CaPdRhP2 [I-4m2] by DFT (LDA) → volume of the unit cell 154.3 Å³, number of formula units Z 2
Ca2Pt6AlB [R-3m] by DFT-r2SCAN → volume of the unit cell (hexagonal axes) 529.2 Å³, number of formula units Z 3, volume per atom 17.64 Å³
NaV2O5 [Pmmn] by DFT-r2SCAN → volume of the unit cell (Z = 2) 193.9 Å³
δ-Ga2O3 by DFT-r2SCAN → volume of the unit cell (Z = 16) 795.0 Å³, volume per atom 9.938 Å³
RhZnSb [F-43m] by r²SCAN+rVV10 → volume of the unit cell 221.8 Å³, number of atoms in the cell 12
Si7C4Ge3 [R3m] by DFT (LDA) → volume of the unit cell (hexagonal axes, 42 atoms) 570.5 Å³
AlSnF5 [Immm] by DFT-r2SCAN → volume of the unit cell (14 atoms) 207.6 Å³, volume per atom 14.83 Å³
Li2MgPt4Zn [P4/mmm] by DFT-r2SCAN → volume of the unit cell 111.7 Å³, number of atoms in the cell 8
SrSiF6 [R-3] by GAM → volume of the unit cell (hexagonal axes, Z = 3) 368.9 Å³
AlBNAs [P-6m2] by PBE+D3(BJ) → volume of the unit cell (Z = 1) 59.66 Å³
Pt3RhNi2Al6 [I4mm] by SevenNet-0 (machine-learned potential) → volume of the unit cell 330.3 Å³, number of atoms in the cell 24
ZnSiO3 [Pbcm] by SevenNet-l3i5 (machine-learned potential) → volume of the unit cell (40 atoms) 577.6 Å³, volume per atom 14.44 Å³
Rh2Ge [P-62m] by DFT-r2SCAN → volume of the unit cell (9 atoms) 129.1 Å³
TiMoMn2 [Fm-3m] by revPBE → volume of the unit cell 212.9 Å³, number of formula units Z 4
rutile VO2 by PET-OMat-S (machine-learned potential) (remark: doubtful: it relaxed to a cell whose proportions differ from the given one's by over 8%) → volume of the unit cell (Z = 2) 61.82 Å³, volume per atom 10.30 Å³
ilmenite-type MgSnO3 [R-3] by r²SCAN+rVV10 → volume of the unit cell (hexagonal axes) 335.7 Å³, number of formula units Z 6